compound; space group; functional; remark; photon energy at which the direct absorption coefficient reaches 1 μm⁻¹ [eV]; calculated absorption threshold measured from the band-gap energy [eV]; photon energy at which the direct absorption coefficient reaches 10 μm⁻¹ [eV]; α_direct at λ = 589 nm [per μm]; ideal solar cell efficiency η (thickness L = 0.5 μm, direct absorption) [%]
zavaritskite (bismuth oxyfluoride); -; r2SCAN shifted to the HSE06 gap + spin-orbit coupling; -; 4.00; 0.64; 4.73; 0.00; 0.1
BiCsSiS4; P21/c, No. 14; r2SCAN+rVV10 shifted to the HSE06 gap; -; 3.39; 0.24; 3.48; 0.00; 1.9
C5H9NO; P21/c, No. 14; r2SCAN+rVV10 shifted to the HSE06 gap; -; 6.17; 0.14; 6.34; 0.00; 0.0
PaTmGe2O8; I-4m2, No. 119; r2SCAN shifted to the HSE06 gap; 4f levels left out; 5.05; 0.01; 5.13; 0.00; 0.0
RbCmS2; P63/mmc, No. 194; r2SCAN+rVV10 shifted to the HSE06 gap; -; 3.17; 0.05; 3.46; 0.00; 2.9
CTA (CsTiO5As); -; r2SCAN shifted to the HSE06 gap; -; 4.74; 0.00; 4.79; 0.00; 0.0
FrSn2Cl5; I4/mcm; r2SCAN+rVV10 shifted to the HSE06 gap; -; 3.93; 0.08; 4.03; 0.00; 0.1
AgC2N3 (silver dicyanamide); Pnma, No. 62; r2SCAN+rVV10 shifted to the HSE06 gap; -; 4.99; 0.30; 5.09; 0.00; 0.0
Ca3ZnSe4O12; I41/a, No. 88; r2SCAN shifted to the HSE06 gap; -; 5.95; 0.15; 6.03; 0.00; 0.0
Bi2RbCl7; Cmmm, No. 65; r2SCAN+rVV10 shifted to the HSE06 gap; -; 2.95; 0.30; 3.07; 0.00; 4.5
C18H12BeN2O2S2; Aea2, No. 41; r2SCAN+rVV10 shifted to the HSE06 gap; -; 3.21; 0.10; 3.27; 0.00; 2.7
Pb2BaBrF5; P4/nmm, No. 129; r2SCAN shifted to the HSE06 gap; -; 4.63; 0.30; 4.99; 0.00; 0.0
V2U2Cs4O13; Pmmn, No. 59; r2SCAN shifted to the HSE06 gap; -; 4.34; 0.37; 4.44; 0.00; 0.0
layered MnLi2O3; -; r2SCAN+U shifted to the HSE06 gap; -; 4.23; 0.03; 4.26; 0.00; 0.0
RaAlBO3F2; P-62c, No. 190; r2SCAN shifted to the HSE06 gap; -; 8.43; 0.70; 9.30; 0.00; 0.0
ThSrNa2Br8; P2/m, No. 10; r2SCAN+rVV10 shifted to the HSE06 gap; -; 4.69; 0.29; 5.43; 0.00; 0.0